Computed values

Pa$_4$VSeS$_4$ [No. 160]
functional: r2SCAN
unit cell volume (hexagonal axes, 30 atoms): 620.4 Å³

ZrTl [No. 140]
functional: r2SCAN
unit cell volume (32 atoms): 746.2 Å³
volume per atom: 23.32 Å³